Compound; Symmetry; Functional; γ_RPA [J/m²]
TiTaC₂; R3̄m, rhombohedral; RPA on RPBE's orbitals, for r²SCAN+rVV10's lowest face; 2.03